CsK$_{3}$Cl$_{4}$ (Cmmm, no. 65)
functional: HSE06
ΔE$_{f}$: -2.0 eV atom⁻¹

Sr$_{3}$Ca$_{2}$Pt$_{4}$Zn$_{2}$P$_{6}$ (P$\bar{3}$m1, no. 164)
functional: r2SCAN
ΔE$_{f}$: -1.1 eV atom⁻¹

C10H10O4Se2 (P-1)
functional: PBEsol
remark: doubtful: it includes the strain energy of another functional's geometry
ΔE$_{f}$: -0.3 eV atom⁻¹

rubidium uranate (Rb$_{2}$UO$_{4}$) (Cmmm, no. 65)
functional: r2SCAN
ΔE$_{f}$: -2.8 eV atom⁻¹
measured: Rb2UO4 (I4/mmm): formation enthalpy = -1922.7 kJ/mol (298.15 K, solution calorimetry)

cesium triborate (CsB$_{3}$O$_{5}$) (P2$_{1}$2$_{1}$2$_{1}$, no. 19)
functional: r2SCAN
ΔE$_{f}$: -2.6 eV atom⁻¹

Ca$_{2}$Zn$_{7}$In (P$\bar{4}$m2, no. 115)
functional: r2SCAN
ΔE$_{f}$: -0.3 eV atom⁻¹

Mn$_{6}$AlGe (C2/m, no. 12)
functional: r2SCAN
ΔE$_{f}$: -0.2 eV atom⁻¹

BaCaBiTaO$_{6}$ (R3, no. 146)
functional: HSE06
ΔE$_{f}$: -2.6 eV atom⁻¹

YMnSiN (P4/nmm)
functional: r2SCAN
ΔE$_{f}$: -1.1 eV atom⁻¹

AgHgCl (Pmn2$_{1}$, no. 31)
functional: r²SCAN+rVV10
ΔE$_{f}$: -0.4 eV atom⁻¹

Cu$_{2}$NiWS$_{6}$ (P6$_{3}$/mmc, no. 194)
functional: r²SCAN+rVV10
ΔE$_{f}$: -0.4 eV atom⁻¹

Hf$_{2}$SiN$_{4}$ (Fd$\bar{3}$m, no. 227)
functional: r2SCAN
ΔE$_{f}$: -1.4 eV atom⁻¹